Calculated properties

formula, symmetry, theory, bulk modulus K [GPa]
Pd13Se2, P-1, r²SCAN, 139
Sc4Pt2Zn3, P-3m1, r²SCAN, 100